DFT results

With PBEsol, we obtain for trigonal Cu2ZrP2 in No. 164 a ΔH_f of -0.7 eV/atom.

Calculations on a MoSeTe/PdSe2 heterobilayer with r2SCAN+rVV10 yield an areal binding energy of 16.39 meV Å⁻², an interlayer distance of 3.51 angstrom and an interfacial dipole of -0.152 eV.

Calculations on triclinic Fe7O8 in No. 2 with r2SCAN+U yield an effective DOS N_v (T = 300 K) of 2.9e+20 cm^-3, a spacing between the uppermost valence band and the next one of like spin of 0.07 eV and an absolute energy difference between the majority- and minority-spin VBMs of 0.09 eV.

Calculations on monoclinic Pb2CdO2Cl2 in No. 12 with r2SCAN+rVV10 yield an electric field gradient V_zz at Pb of 35.1 ×10²¹ V/m², an EFG asymmetry parameter η at the Pb site of 0.95, an electric field gradient V_zz at Cd of -19.7 ×10²¹ V/m², an EFG asymmetry parameter η at the Cd site of 0.07, an electric field gradient V_zz at O of -1.31 ×10²¹ V/m² and an EFG asymmetry parameter η at the O site of 0.71.